DFT results

MnAl (No. 221); CHGNet 0.3.0 (machine-learned potential); unit-cell volume (Z = 1): 25.81 Å³
In₄Ga₃AlAs₈ (No. 115); r²SCAN; volume of the unit cell: 408.3 Å³; number of formula units Z: 1; volume per atom: 25.52 Å³
HfZrNb2O8 (Pmm2); PW91; cell volume V (12 atoms): 133.2 Å³
ZrAlMo₄N₆ (No. 164); GGA-PBEsol; unit-cell volume (Z = 1): 118.6 Å³
BaRh₃Cu₂ (No. 191); r²SCAN; cell volume V: 103.6 Å³; number of formula units Z: 1
Au₂Ga₂SeTe₃ (No. 5); PET-OMat-S (machine-learned potential); volume of the unit cell (16 atoms): 476.2 Å³
alpha-CaCr₂O₄; r2SCAN+U; volume of the conventional unit cell (28 atoms): 327.6 Å³
IrNi₅ (No. 189); GGA-PBEsol; volume of the unit cell (Z = 1): 66.75 Å³
Al2Ti2O7 (C2/m); SevenNet-l3i5 (machine-learned potential); volume of the unit cell (Z = 2): 258.2 Å³
Ta₆C₂N (No. 60); r²SCAN; unit-cell volume (36 atoms): 489.2 Å³; volume per atom: 13.59 Å³
La₂Ni₃Pd₄ (No. 69); MACE-MPA-0 (machine-learned potential); unit cell volume: 631.1 Å³; number of atoms in the cell: 36
La₂CuAl (No. 11); r²SCAN; cell volume: 215.5 Å³; number of formula units Z: 2; volume per atom: 26.94 Å³
Zn₃Al (No. 187); GGA-PBEsol; volume of the conventional unit cell (4 atoms): 59.57 Å³; volume per atom: 14.89 Å³
In₂GaSb₃ (No. 44); PBE+D3; unit cell volume (Z = 2): 404.8 Å³
Mg4HgS5 (R-3m); PET-MAD-S 1.6 (machine-learned potential); unit cell volume (hexagonal axes): 553.3 Å³; number of formula units Z: 3
GaAlN₂ (No. 156); LDA; conventional cell volume (4 atoms): 42.77 Å³; volume per atom: 10.69 Å³